crystal; method; lowest photon energy with direct absorption coefficient α_dir ≥ 1 μm⁻¹ [eV]; theoretical absorption edge offset above Eg [eV]; lowest photon energy with direct absorption coefficient α_dir ≥ 10 μm⁻¹ [eV]; α_dir(589 nm) [per μm]; ideal PCE at 0.5 μm absorber thickness (direct transitions only) [%]
pentahydrite (MgSO4·5H2O); r²SCAN+rVV10 shifted to the HSE06 gap; 8.06; 0.64; 9.42; 0.00; 0.0